Simulation summary

According to Boltzmann equation in the hybrid HSE06, with Te's mass set to 96, Y₆TeO₁₂ in #148 (temperature: 300, mass of: Te, mass: 96.0) has a HSE06 Boltzmann-transport mean phonon thermal conductivity at 300 K with mass substitution on one element of 5.74 W m⁻¹ K⁻¹, a largest eigenvalue of the κl tensor at 300 K (Peierls–Boltzmann equation, HSE06, mass of one species rescaled) of 6.68 W m⁻¹ K⁻¹, a lowest directional κL at 300 K from the HSE06 phonon Boltzmann transport equation with one element's mass modified of 5.27 W m⁻¹ K⁻¹, a κL,max/κL,min at 300 K (HSE06 phonon BTE, mass of one element altered) of 1.27, a HSE06-BTE mean phonon thermal conductivity κph at 300 K with no isotope disorder and the mass of one element substituted of 5.74 W m⁻¹ K⁻¹ and an average phonon linewidth-to-frequency ratio at 300 K from the HSE06 Boltzmann transport equation with the mass of one element altered of 1.75 %.